GFN1-xTB (tight binding) run on B5P3N2 [R3m] finished: unit cell volume (hexagonal axes, 30 atoms) = 287.9 Å³, volume per atom = 9.595 Å³
N12 run on CaScTl6 [P4/mmm] finished: unit cell volume = 209.6 Å³, number of formula units Z = 1
MACE-MPA-0 (machine-learned potential) run on WSiC2 [P3m1] finished: unit cell volume (8 atoms) = 91.51 Å³
r2SCAN run on La12Co6Al [Im-3] finished: unit cell volume = 1048 Å³, number of atoms in the cell = 38
HSE06 run on CuHg2AlTe4 [I-42m] finished: unit cell volume = 500.5 Å³, number of formula units Z = 2
HSE06 run on YCd2SbO6 [R3] finished: unit cell volume (hexagonal axes, Z = 3) = 393.4 Å³, volume per atom = 13.11 Å³
GAM run on CuHg2GaTe2S2 [P1] finished: unit cell volume = 231.1 Å³, number of atoms in the cell = 8
r²SCAN+rVV10 run on ZnSn2SiO5 [P21/c] finished: unit cell volume (36 atoms) = 585.0 Å³, volume per atom = 16.25 Å³
HSEsol run on Tl24Zn7SnCl40 [I-4m2] finished: unit cell volume (144 atoms) = 3992 Å³
r2SCAN run on PtPb2 [I4/mcm] finished: unit cell volume (Z = 4) = 286.3 Å³, volume per atom = 23.86 Å³
OFR2 run on TiRuNiAl [F-43m] finished: unit cell volume (16 atoms) = 209.9 Å³
r2SCAN run on Tc5RuSb [Cmce] finished: unit cell volume (Z = 16) = 1838 Å³